| Compound | Symmetry | System | Method | Remark | Result |
|---|---|---|---|---|---|
| amorphous Si–N (42.9 at.% Si and 57.1 at.% N) | - | tungsten-for-silicon substitution (W_Si), mean across sites | DFT-HSE06 | this method failed its lab check in oxides; a learned potential made the glass | effective correlation energy U (charge +1) 1.12 eV; effective correlation energy U (charge 0) 0.85 eV |
| Sc₆Si₂AsSe₃ | #12 | - | DFT-r2SCAN | - | plasma frequency 3.19 eV; rms Fermi velocity 6.27 ×10⁵ m/s; resistivity times mean free path 31.2 ×10⁻¹⁶ Ω m²; lowest plasma frequency 2.83 eV; highest plasma frequency 3.46 eV; resistivity times mean free path along best axis 27.0 ×10⁻¹⁶ Ω m² |
| RbCu₂TaTe₄ | #40 | temperature: 300, bands: hse06, carriers: electrons, doping: 19 | AMSET without the carriers' screening of phonons (r2SCAN's bands fitted to HSE06's, with spin-orbit coupling) | - | mobility of electrons at 300 K by AMSET 4 cm²/(V s); mobility of electrons at 300 K by AMSET along the second-best axis 4 cm²/(V s); share of polar phonons in the pure crystal's scattering of electrons at 300 K 98 %; rate at which polar phonons scatter electrons in the pure crystal at 300 K 194.7 per ps; mobility with 10¹⁹ electrons per cm³ at 300 K by AMSET 4 cm²/(V s); conductivity with 10¹⁹ electrons per cm³ at 300 K by AMSET 6 S/cm |
| Cu₂Al₂SeS₃ | #5 | under uniaxial strain of +2% in the [010] direction, other dimensions fixed | PET-OMAD-S (machine-learned potential) | without LO-TO splitting | top optical phonon 413 cm⁻¹ |
| B₃AsO₆ | #5 | at T = 300 K | DFT-r2SCAN | - | median speed (heat carriers along the best direction) 3.8 km/s; median lifetime (heat carriers along the best direction) 2.2 ps |
| Na₃Sc₂PuS₆ | #12 | - | DFT-r2SCAN | - | electron density of states mass 14 m_e; effective density of conduction states at 300 K 1.4e+21 per cm³; distance to the next conduction band of its spin 0.08 eV; hole density of states mass 23 m_e; effective density of valence states at 300 K 2.7e+21 per cm³; distance to the next valence band of its spin 0.12 eV |
| Ba₂DyCu₄O₈ | #65 | - | DFT-HSE06 | 4f moments left out | sizes of the largest moments within atomic spheres (Cu) 0.68 μB |
| GaVO₃ | #11 | - | r2SCAN+U and HSE06 | - | strongest infrared line 444 cm-1; strongest infrared line's intensity 830 km/mol; total infrared intensity 3324 km/mol; highest polar longitudinal frequency 777 cm-1 |